According to r²SCAN+rVV10 with HSE06 band edges, an iodine vacancy in PbNa2I4 (Cmmm, No. 65) (4g (0.24, 0, 0), in the defect's most favourable growth limit) (remark: further charges may be stable) has a formation energy with Fermi level in mid gap of 1.16 eV. At the DFT-LDA level, a neutral gold vacancy (site 1 of 2) in AuAsS4 (P-1, No. 2) (calculated in a cell of 36 atoms) shows a net spin moment of the cell of 0.999 μB and a largest spin moment on one atom of 0.207 μB. At the r²SCAN+rVV10 level, cubic BaO(100) on a tetragonal Sm2O2Te(101) substrate, coincidence cell 2 shows a work of separation of 1.17 J/m², a shortest distance across of 2.28 Å and an interface dipole of -0.656 eV. According to DFT (PBEsol), Al3InN3As (Pm, No. 6) (at p = 16 GPa) has a calculated band gap of 0.00 eV. At the r²SCAN+rVV10 with HSE06 band edges level, a tetragonal SrO2(001)/HfO2(001) [Pbca] heterostructure shows a valence offset (film less substrate) of 0.30 eV and a conduction offset (film less substrate) of -1.00 eV. According to r²SCAN+rVV10, BiBa7S5 (Cmcm, No. 63) has a mean Bader charge (Ba) of 1.34 e, a mean Bader charge (Bi) of -1.85 e and a mean Bader charge (S) of -1.48 e. At the r2SCAN meta-GGA level, InAsO4 (I-4) shows an electron effective mass of 0.50 electron masses. At the r2SCAN meta-GGA level, Ag2CaCl4 (C2/m) (on the lattice of Ag2CaBr4) shows a mean distance to the nearest neighbour of 2.628 Å and a mean distance from the Cl site to its first shell of neighbours of 2.776 Å. According to r²SCAN+rVV10, Bi4Sc3Ca2 (P21/c, No. 14) has a nearest neighbours (Sc–Bi) of 2.95 Å and a nearest neighbours (Ca–Bi) of 3.08 Å. According to r2SCAN meta-GGA, In3O3N (Ima2, No. 46) has a states at the Fermi level per eV per atom of its element (In 5s) of 0.001, a states at the Fermi level per eV per atom of its element (In 5p) of 0.001, a states at the Fermi level per eV per atom of its element (O 2p) of 0.002 and a states at the Fermi level per eV per atom of its element (N 2p) of 0.065. At the r²SCAN + SOC level, CeSe2S (P21/m, No. 11) shows a valence spin splitting of 0.00 meV, a valence spin splitting coefficient α of 0.00 eV Å, a conduction spin splitting of 0.00 meV and a conduction spin splitting coefficient α of 0.00 eV Å. At the r2SCAN meta-GGA level, aluminum arsenate (I-4, No. 82) (for T = 300 K) shows an isochoric heat capacity of 1.70 MJ/(m³ K). At the r2SCAN meta-GGA level, AlAu4Y2Ca (R-3m, No. 166) shows a mean interband ε2 from 800 to 2500 nm of 48. At the r2SCAN meta-GGA level, the (0 0 1) surface of SnRhCrO6 (P42nm, No. 102) (top layer CrO2, then RhO2) shows a work function of 7.11 eV. According to r2SCAN meta-GGA, ZnAuCaSr (Amm2, No. 38) has a states at Fermi level with spin-orbit coupling of 0.60 per eV per atom. According to CHGNet 0.3.0+D3(BJ) (machine-learned potential), CuLiPb2S2F2 (P-4m2, No. 115) has a volume of 16.6 Å³ per atom. According to MACE-MPA-0 (machine-learned potential), Sc3ZnGa3Ge2 (P-62m) has a lowest optical phonon at the zone centre (negative if imaginary) of 77.86 cm⁻¹. At the HSE06 + SOC level, electrons in monoclinic copper germanium sulfide shows a highest power factor over relaxation time (with a coefficient of at least 100 microvolt per K, 300 K) of 1.7 ×10¹⁰ W/(m K² s) and a highest power factor over relaxation time (with a coefficient of at least 100 microvolt per K, 600 K) of 19 ×10¹⁰ W/(m K² s). At the r²SCAN+rVV10 and r²SCAN level, TeO2 (Pnma) shows a strongest infrared line of 94 cm-1, a strongest infrared line's intensity of 1378 km/mol, a total infrared intensity of 3284 km/mol and a highest polar longitudinal frequency of 807 cm-1. At the r²SCAN+rVV10 shifted to the HSE06 gap level, Cs2PbIBrCl2 (I4mm) shows a refractive index at 589 nm (across c) of 1.93 and a refractive index at 589 nm (along c) of 2.00. According to r2SCAN meta-GGA, PdNi4Ti (F-43m, No. 216) has a bulk modulus of 208 GPa. At the r2SCAN meta-GGA level, Sc2Y2Ge2N (I4/mmm, No. 139) shows a shear modulus of 66.2 GPa, a Young's modulus of 163 GPa, a Poisson ratio of 0.23, a density of 5.07 g/cm³, a hydrostatic bulk modulus of 99.1 GPa and a universal anisotropy index of 0.27. According to r2SCAN meta-GGA, SnPdF6 (R-3, No. 148) has a free path beyond which half of the heat is carried at 300 K by the Boltzmann equation in r2SCAN of 21.9 nm and a share of the heat-carrying phonons' scattering that is by four-phonon collisions at 300 K by the Boltzmann equation in r2SCAN of 18.9 %. At the r²SCAN+SOC level, Zn3ZrHfSc (I4/mmm, No. 139) (remark: doubtful: it includes the strain energy of another functional's geometry) shows a formation energy of -0.32 eV per atom. At the mBEEF level, ZrYTe (P4/nmm, No. 129) shows a formation energy of -0.95 eV per atom. According to HSE06 hybrid DFT, AgLaCaSe2S (Cmcm, No. 63) has a calculated band gap of 2.18 eV. According to r²SCAN+SOC, the (1 0 0) surface of CuLaS2 (Pnma, No. 62) (slab thickness = 21.5 Å) has a surface ionization energy of 5.18 eV. According to r2SCAN meta-GGA, Bi5LaO9 (Cm, No. 8) (remark: has imaginary modes; without LO-TO splitting) has a highest zone-center phonon of 620 cm⁻¹. According to r2SCAN meta-GGA, CoTa4C2 (Cmcm, No. 63) has a shear modulus of 137 GPa and a Young's modulus of 352 GPa. At the DFT (PBEsol) level, the (1 2 0) surface of RhLi4H4 (I4/m, No. 87) shows a surface energy of 0.76 J/m². According to r2SCAN meta-GGA, BiLiNa4O5 (C2/m, No. 12) has an electron density of states mass of 0.45 m_e, an effective density of conduction states at 300 K of 7.5e+18 per cm³, a distance to the next conduction band of 3.07 eV, a hole mass of 2.1 m_e, a hole density of states mass of 7.4 m_e and an effective density of valence states at 300 K of 5.1e+20 per cm³. According to r2SCAN meta-GGA, BiPd9Sb2 (P4/mmm, No. 123) has an electrons per atom (filled shells, Pd 4d) of 9.4, a band centre from the Fermi level (filled shells, Pd 4d) of -3.05 eV, an electrons per atom (filled shells, Bi 6s) of 1.7, a band centre from the Fermi level (filled shells, Bi 6s) of -11.50 eV, an electrons per atom (filled shells, Bi 6p) of 3.0 and a band centre from the Fermi level (filled shells, Bi 6p) of -4.64 eV.